First-principles data

BaAs [P-6m2]; r²SCAN+rVV10; electron effective mass m*: 0.20 mₑ
CaTlSbBr₂F₄ [C2]; r²SCAN (remark: doubtful); electron effective mass m*: 0.70 mₑ
Ag₃NbTe₂Se₂ [Cmm2]; r²SCAN+rVV10; electron effective mass m*: 1.20 mₑ
La₂SiO₄(CO₃) [P-1]; r²SCAN; electron effective mass m*: 18.00 mₑ
C₁₈H₂₂Cl₄N₆O₄Pt [P-1]; r²SCAN+rVV10; electron effective mass m*: 18.00 mₑ
CaPa₂S₆ [P-31m]; r²SCAN+rVV10; electron effective mass m*: 10.00 mₑ
SrAs₂O₆ [P-31m]; r²SCAN; electron effective mass m*: 0.48 mₑ
Na4CaSi2Te6 [C2]; r²SCAN+rVV10; electron effective mass m*: 0.52 mₑ
AgAlP2O7 [P21/c]; r²SCAN; electron effective mass m*: 0.56 mₑ
Ga₂TeS [R3m]; r²SCAN+D3(BJ); electron effective mass m*: 0.20 mₑ
Sr₂InGaSe₅ [Cmc2₁]; r²SCAN+rVV10; electron effective mass m*: 0.38 mₑ
Sn₂La₃BiPb₂O₁₂ [R3]; GGA-PBEsol; electron effective mass m*: 0.97 mₑ
Ag₂CoPdF₆ [P-1]; r²SCAN+U; electron effective mass m*: 5.90 mₑ
KNaPH [P3m1]; r²SCAN+D3(BJ)-ATM; electron effective mass m*: 0.32 mₑ
MgZn3Hg2S2Se4 [Cm]; r²SCAN; electron effective mass m*: 0.12 mₑ
In₂S₂Se [I4₁md]; HSE; electron effective mass m*: 0.28 mₑ